Computed values

Formula	Symmetry	Functional	Result
In7Te10	R32	r²SCAN+rVV10	unit-cell volume (hexagonal axes) 3705 Å³; number of atoms in the cell 102
Hf4InBi	Cmmm	DFT-PBEsol	cell volume V 259.9 Å³; number of formula units Z 2
InGa4P5	Imm2	DFT-PBE	unit cell volume 437.5 Å³; number of formula units Z 2
BaPb2SnTe4	P4/mmm	DFT-HSE06	cell volume (Z = 1) 291.7 Å³